Calculated properties

Formula & Symmetry & Functional & Magnetic moment per atom [μ_B/atom] \\
\hline
CuAu-ordered CuAlS2 & - & r2SCAN+rVV10 & 0.0 \\
Ge2 La1 Re4 & I4_1/amd, tetragonal & r2SCAN & 0.0 \\